crystal; space group; method; remark; result
tetragonal Sc2ReSi2; P4/mbm; r2SCAN meta-GGA; -; "energy above the hull (EAH) 6 meV/atom; crystal binding energy relative to isolated atoms 5.75 eV/atom; D(EF) 0.39 per eV per atom; unenhanced Sommerfeld coefficient γ 4.55 mJ/(mol K²); theoretical density 6.68 g/cm3; E_form (SOC) -0.748 eV/atom"
Zr5Mn4Pt; P4/mmm; r2SCAN meta-GGA; -; "energy above the hull (EAH) 138 meV/atom; crystal binding energy relative to isolated atoms 4.92 eV/atom; D(EF) 1.12 per eV per atom; unenhanced Sommerfeld coefficient γ 26.3 mJ/(mol K²); theoretical density 7.69 g/cm3; E_form (SOC) -0.214 eV/atom"
hexagonal PrPdSb; P63/mmc; r2SCAN meta-GGA; 4f levels left out; "energy above the hull (EAH) 16 meV/atom; D(EF) 0.33 per eV per atom; unenhanced Sommerfeld coefficient γ 2.37 mJ/(mol K²); theoretical density 8.22 g/cm3; E_form (SOC) -1.187 eV/atom"
hexagonal NaBa3Os2O9; P63/mmc; r2SCAN meta-GGA; -; "energy above the hull (EAH) 14 meV/atom; crystal binding energy relative to isolated atoms 5.43 eV/atom; D(EF) 0.31 per eV per atom; unenhanced Sommerfeld coefficient γ 11.1 mJ/(mol K²); theoretical density 7.40 g/cm3; E_form (SOC) -2.167 eV/atom"
hexagonal Ir5B4; P63/mmc; r2SCAN meta-GGA; -; "energy above the hull (EAH) 46 meV/atom; crystal binding energy relative to isolated atoms 6.92 eV/atom; D(EF) 0.34 per eV per atom; unenhanced Sommerfeld coefficient γ 7.20 mJ/(mol K²); theoretical density 16.68 g/cm3; E_form (SOC) -0.186 eV/atom"
Ti2Pt2In; P4/mbm; r2SCAN meta-GGA; -; "energy above the hull (EAH) 14 meV/atom; crystal binding energy relative to isolated atoms 5.48 eV/atom; D(EF) 0.64 per eV per atom; unenhanced Sommerfeld coefficient γ 7.60 mJ/(mol K²); theoretical density 11.67 g/cm3; E_form (SOC) -0.849 eV/atom"
YCu9Sn2; P4/mbm; r2SCAN meta-GGA; -; "energy above the hull (EAH) 19 meV/atom; crystal binding energy relative to isolated atoms 3.96 eV/atom; D(EF) 0.21 per eV per atom; unenhanced Sommerfeld coefficient γ 6.0 mJ/(mol K²); theoretical density 8.59 g/cm3; E_form (SOC) -0.153 eV/atom"
monoclinic Mg4SnBi; C2/c; r2SCAN meta-GGA; -; "energy above the hull (EAH) 129 meV/atom; crystal binding energy relative to isolated atoms 2.20 eV/atom; D(EF) 0.30 per eV per atom; unenhanced Sommerfeld coefficient γ 4.26 mJ/(mol K²); theoretical density 4.54 g/cm3; E_form (SOC) -0.123 eV/atom"
tetragonal MgPd3Ga2; P4/mmm; r2SCAN meta-GGA; -; "energy above the hull (EAH) 47 meV/atom; crystal binding energy relative to isolated atoms 3.93 eV/atom; D(EF) 0.35 per eV per atom; unenhanced Sommerfeld coefficient γ 4.92 mJ/(mol K²); theoretical density 8.93 g/cm3"
tetragonal NbFeNi14; P4/mmm; r2SCAN meta-GGA; -; "energy above the hull (EAH) 50 meV/atom; crystal binding energy relative to isolated atoms 4.82 eV/atom; D(EF) 1.16 per eV per atom; unenhanced Sommerfeld coefficient γ 43.5 mJ/(mol K²); theoretical density 9.14 g/cm3"
hexagonal Mn3Fe2Ge3; P63/mcm; r2SCAN meta-GGA; -; "energy above the hull (EAH) 15 meV/atom; crystal binding energy relative to isolated atoms 3.98 eV/atom; D(EF) 0.44 per eV per atom; unenhanced Sommerfeld coefficient γ 8.32 mJ/(mol K²); theoretical density 7.51 g/cm3"
monoclinic La3Ni4Ga2; C2/m; r2SCAN meta-GGA; -; "energy above the hull (EAH) 18 meV/atom; crystal binding energy relative to isolated atoms 4.49 eV/atom; D(EF) 0.78 per eV per atom; unenhanced Sommerfeld coefficient γ 16.65 mJ/(mol K²); theoretical density 7.46 g/cm3"
La3ScMg2; P4/mmm; r2SCAN meta-GGA; -; "energy above the hull (EAH) 46 meV/atom; crystal binding energy relative to isolated atoms 3.25 eV/atom; D(EF) 1.21 per eV per atom; unenhanced Sommerfeld coefficient γ 17.10 mJ/(mol K²); theoretical density 4.48 g/cm3"
orthorhombic LaSc2Mg; Immm; r2SCAN meta-GGA; -; "energy above the hull (EAH) 97 meV/atom; crystal binding energy relative to isolated atoms 3.39 eV/atom; D(EF) 0.88 per eV per atom; unenhanced Sommerfeld coefficient γ 8.32 mJ/(mol K²); theoretical density 3.81 g/cm3"
Sr3Rh2Cu; R-3c; r2SCAN meta-GGA; -; "energy above the hull (EAH) 52 meV/atom; crystal binding energy relative to isolated atoms 3.53 eV/atom; D(EF) 0.61 per eV per atom; unenhanced Sommerfeld coefficient γ 8.58 mJ/(mol K²); theoretical density 5.49 g/cm3"
monoclinic Li3Pa2USe6; C2/m; r2SCAN meta-GGA; -; "energy above the hull (EAH) 29 meV/atom; crystal binding energy relative to isolated atoms 4.70 eV/atom; D(EF) 0.38 per eV per atom; unenhanced Sommerfeld coefficient γ 10.8 mJ/(mol K²); theoretical density 6.96 g/cm3; E_form (SOC) -1.516 eV/atom"